Simulation summary

AcSbTe (space group P4/nmm) was studied in r2SCAN+rVV10, where its magnetic moment equals 0.00 μB per formula unit.

L12 Fe3Pd was studied in DFT (PBE), where its magnetic moment equals 8.58 μB per formula unit.

Fe4Ni (space group R-3m) was studied in DFT-LDA, where its magnetic moment equals 10.91 μB per formula unit.

Within r2SCAN meta-GGA, tetragonal TaNi12In3 (space group P4/mmm) is found to have a magnetic moment of 1.69 μB per formula unit.

Within r2SCAN meta-GGA, Ca2DySi3 (space group Pnma) (remark: 4f moments left out) is found to have a magnetic moment of 0.00 μB per formula unit.

Within DFT-LDA, orthorhombic CoCuO4 (space group Cmmm) (remark: another spin order may be lower) is found to have a magnetic moment of 1.79 μB per formula unit.

Within r2SCAN meta-GGA, monoclinic MgI2O4F4 (space group C2/m) is found to have a magnetic moment of 0.00 μB per formula unit.

Within TPSS, tetragonal CoSn3 (space group P42/mnm) (remark: another spin order may be lower) is found to have a magnetic moment of 0.87 μB per formula unit.

Within LAK, monoclinic CuCrTe2 (space group Cm) (remark: not the ground state) is found to have a magnetic moment of 0.00 μB per formula unit.

Within r2SCAN meta-GGA, monoclinic Ba5Pd2 (space group C2/c) is found to have a magnetic moment of 0.00 μB per formula unit.

monoclinic TeI6 (space group P21/m) was studied in r2SCAN+rVV10, where its magnetic moment equals 0.00 μB per formula unit.

Within r2SCAN+rVV10, InTe (space group P63/mmc) is found to have a magnetic moment of 0.00 μB per formula unit.

orthorhombic Hf2FeSi (space group Cmcm) was studied in r2SCAN meta-GGA, where its magnetic moment equals 0.56 μB per formula unit.

tetragonal AcTe2 (space group P4/nmm) was studied in r2SCAN+rVV10, where its magnetic moment equals 0.00 μB per formula unit.

rhombohedral CsK2UF6 (space group R3) was studied in r2SCAN+U, where its magnetic moment equals 3.0 μB per formula unit.

Within r2SCAN meta-GGA, cubic Sr3PbAl2Sb2O12 (space group Pn-3m) is found to have a magnetic moment of 0.00 μB per formula unit.

Within r2SCAN meta-GGA, tetragonal SrMn4O6 (space group P-4m2) is found to have a magnetic moment of 0.00 μB per formula unit.

monoclinic RbB2F7 (space group P2) was studied in r2SCAN+rVV10, where its magnetic moment equals 0.00 μB per formula unit.

monoclinic tungsten disilicide (space group C2/m) was studied in r2SCAN meta-GGA, where its magnetic moment equals 0.00 μB per formula unit.

Mg2Si3Te6S2 (space group C2) was studied in r2SCAN+rVV10, where its magnetic moment equals 0.00 μB per formula unit.

Within PBE+D3(BJ), hexagonal W3ReSe8 (space group P-6m2) is found to have a magnetic moment of 0.42 μB per formula unit.

Within r2SCAN meta-GGA, orthorhombic Sr2InF7 (space group Pnma) is found to have a magnetic moment of 0.00 μB per formula unit.

hexagonal Fe3Ge2 (space group P-6m2) was studied in r2SCAN meta-GGA, where its magnetic moment equals 6.99 μB per formula unit.

Within r2SCAN meta-GGA, tetragonal Li4Pt2PbSi (space group I-42d) is found to have a magnetic moment of 0.00 μB per formula unit.